Zn2STe (P3m1) was studied in DFT-LDA, where its conventional cell volume equals 90.61 Å³ and its number of atoms in the cell equals 4.
Within DFT (PBEsol), monoclinic Ca2 Ga1 Ni2 (No. 12) is found to have a conventional cell volume (Z = 2) of 187.1 Å³.
Within PET-OMAD-S (machine-learned potential), cubic Cs1 K1 (No. 221) is found to have a conventional cell volume of 176.9 Å³, a number of atoms in the cell of 2 and a volume per atom of 88.43 Å³.
tetragonal Hf2 Ni5 Ru1 Zr4 (No. 107) was studied in DFT (PBEsol), where its conventional cell volume (Z = 2) equals 383.4 Å³ and its volume per atom equals 15.98 Å³.